DFT results

| compound | lab value | method | Reuss bulk modulus KR at 300 K (r2SCAN) [GPa] |
|---|---|---|---|
| bromellite (BeO) | bulk modulus 220 GPa (room temperature or extrapolated to static limit) | r2SCAN, Reuss's bound at 300 K | 215 |